* tetragonal MoNaKO2F4 (P4/nmm), holes: HSE06 + spin-orbit coupling (remark: The holes are so heavy that they may hop rather than move in bands, which the calculation assumes) maximum power factor divided by relaxation time at 300 K 9.7 ×10¹⁰ W/(m K² s), maximum power factor divided by relaxation time at 600 K 9.4 ×10¹⁰ W/(m K² s), maximum power factor divided by relaxation time at 900 K 8.6 ×10¹⁰ W/(m K² s)
* La2MgGeO6 (R-3), electrons: r2SCAN + spin-orbit coupling maximum power factor divided by relaxation time at 300 K 9.2 ×10¹⁰ W/(m K² s), maximum power factor divided by relaxation time at 600 K 15 ×10¹⁰ W/(m K² s), maximum power factor divided by relaxation time at 900 K 15 ×10¹⁰ W/(m K² s)
* tetragonal VNbO5 (P4/nmm), holes: r2SCAN + spin-orbit coupling maximum power factor divided by relaxation time at 300 K 32 ×10¹⁰ W/(m K² s), maximum power factor divided by relaxation time at 600 K 57 ×10¹⁰ W/(m K² s), maximum power factor divided by relaxation time at 900 K 69 ×10¹⁰ W/(m K² s)
* tetragonal SnZnP2 (P-4m2), mobile electrons: r2SCAN + spin-orbit coupling (remark: The undoped crystal's own electrons and holes change the coefficient by 10 μV/K or more up to 10¹⁸ per cm³ at 900 K, and the second set's often at heavier doping and lower temperature too. Those values hang on the gap, and on giving electrons and holes the same relaxation time. r2SCAN usually makes a gap too narrow. HSE06 gives these bands a gap of 1.27 eV) max. power factor/τ (Seebeck magnitude ≥ 100 μV/K, T = 300 K) 4.6 ×10¹⁰ W/(m K² s), max. power factor/τ (Seebeck magnitude ≥ 100 μV/K, T = 600 K) 14 ×10¹⁰ W/(m K² s), max. power factor/τ (Seebeck magnitude ≥ 100 μV/K, T = 900 K) 42 ×10¹⁰ W/(m K² s)
* rhombohedral Al4C3 (R-3m), mobile electrons: r2SCAN + spin-orbit coupling maximum power factor divided by relaxation time at 300 K 20 ×10¹⁰ W/(m K² s), maximum power factor divided by relaxation time at 600 K 46 ×10¹⁰ W/(m K² s), maximum power factor divided by relaxation time at 900 K 68 ×10¹⁰ W/(m K² s)
* orthorhombic Ca2GeSe3 (Immm), mobile electrons: r2SCAN + spin-orbit coupling maximum power factor divided by relaxation time at 300 K 25 ×10¹⁰ W/(m K² s), maximum power factor divided by relaxation time at 600 K 56 ×10¹⁰ W/(m K² s), maximum power factor divided by relaxation time at 900 K 96 ×10¹⁰ W/(m K² s)
* monoclinic CuBS2 (P2_1), mobile electrons: r2SCAN + spin-orbit coupling (remark: The undoped crystal's own electrons and holes change the coefficient by 10 μV/K or more up to 10¹⁸ per cm³ at 900 K, and the second set's often at heavier doping and lower temperature too. Those values hang on the gap, and on giving electrons and holes the same relaxation time. r2SCAN usually makes a gap too narrow. HSE06 gives these bands a gap of 1.96 eV) maximum power factor divided by relaxation time at 300 K 14 ×10¹⁰ W/(m K² s), maximum power factor divided by relaxation time at 600 K 31 ×10¹⁰ W/(m K² s), maximum power factor divided by relaxation time at 900 K 43 ×10¹⁰ W/(m K² s)
* BaSi4O9 (P321), electrons: r2SCAN + spin-orbit coupling maximum power factor divided by relaxation time at 300 K 4.2 ×10¹⁰ W/(m K² s), maximum power factor divided by relaxation time at 600 K 14 ×10¹⁰ W/(m K² s), maximum power factor divided by relaxation time at 900 K 25 ×10¹⁰ W/(m K² s)
* orthorhombic SnSrSeS (Pmm2), mobile electrons: HSE06 + spin-orbit coupling maximum power factor divided by relaxation time at 300 K 2.3 ×10¹⁰ W/(m K² s), maximum power factor divided by relaxation time at 600 K 9.7 ×10¹⁰ W/(m K² s), maximum power factor divided by relaxation time at 900 K 25 ×10¹⁰ W/(m K² s)
* hexagonal InYSeS (P-6m2), holes: HSE06 + spin-orbit coupling maximum power factor divided by relaxation time at 300 K 2.5 ×10¹⁰ W/(m K² s), maximum power factor divided by relaxation time at 600 K 6.4 ×10¹⁰ W/(m K² s), maximum power factor divided by relaxation time at 900 K 10 ×10¹⁰ W/(m K² s)
* orthorhombic ordered Cd0.2Zn0.8Te0.8S0.2 (Imm2), mobile electrons: HSE06 + spin-orbit coupling maximum power factor divided by relaxation time at 300 K 1.4 ×10¹⁰ W/(m K² s), maximum power factor divided by relaxation time at 600 K 4.3 ×10¹⁰ W/(m K² s), maximum power factor divided by relaxation time at 900 K 10 ×10¹⁰ W/(m K² s)
* orthorhombic InBa4SbO8 (Cmmm), mobile electrons: HSE06 + spin-orbit coupling maximum power factor divided by relaxation time at 300 K 2.5 ×10¹⁰ W/(m K² s), maximum power factor divided by relaxation time at 600 K 7.0 ×10¹⁰ W/(m K² s), maximum power factor divided by relaxation time at 900 K 13 ×10¹⁰ W/(m K² s)
* hexagonal NbYN2 (P6_3/mmc), mobile electrons: r2SCAN + spin-orbit coupling (remark: The undoped crystal's own electrons and holes change the coefficient by 10 μV/K or more up to 10¹⁹ per cm³ at 300 K, up to 10¹⁹ at 600 K and up to 10²⁰ at 900 K, and the second set's often at heavier doping and lower temperature too. Those values, of which some even have their sign reversed, hang on the gap, and on giving electrons and holes the same relaxation time. r2SCAN usually makes a gap too narrow. HSE06 gives these bands a gap of 0.35 eV) max. power factor/τ (Seebeck magnitude ≥ 100 μV/K, T = 600 K) 27 ×10¹⁰ W/(m K² s)
* monoclinic RbSH (P2_1/m), mobile electrons: r2SCAN + spin-orbit coupling max. power factor/τ (Seebeck magnitude ≥ 100 μV/K, T = 300 K) 2.6 ×10¹⁰ W/(m K² s), max. power factor/τ (Seebeck magnitude ≥ 100 μV/K, T = 600 K) 7.4 ×10¹⁰ W/(m K² s)
* wolframite-type NbGaO4, holes: HSE06 + spin-orbit coupling maximum power factor divided by relaxation time at 300 K 30 ×10¹⁰ W/(m K² s), maximum power factor divided by relaxation time at 600 K 48 ×10¹⁰ W/(m K² s), maximum power factor divided by relaxation time at 900 K 52 ×10¹⁰ W/(m K² s)
* orthorhombic AlAuTe2 (Ibam), mobile electrons: HSE06 + spin-orbit coupling max. power factor/τ (Seebeck magnitude ≥ 100 μV/K, T = 900 K) 10 ×10¹⁰ W/(m K² s)